Simulation summary

## VO$_2$F (Pbam)
r2SCAN+U results
total magnetic moment: 0.00 μB per formula unit

## CdZn$_2$Ti$_3$ (Cmmm)
WC results
remark: another spin order may be lower
magnetic moment per formula unit: 1.64 μB

## MoMn$_2$MgO$_6$ (Ibca)
r2SCAN+U results
total magnetic moment: 0.00 μB per formula unit

## RhPdLi$_2$F$_8$ (Cmmm)
r2SCAN meta-GGA results
total spin moment: 1.00 μB/formula unit

## wurtzite GaSb (P6$_3$mc)
HSEsol results
total spin moment: 0.00 μB/formula unit

## CsBe$_2$BO$_3$F$_2$ (R32)
HSE06 hybrid DFT results
net magnetic moment: 0.00 μB/formula unit

## InZnAsTe (R3m)
r2SCANh results
magnetic moment per formula unit: 0.00 μB

## CaOsSi2 (Cmcm)
r2SCAN meta-GGA results
magnetic moment: 0.00 μB per formula unit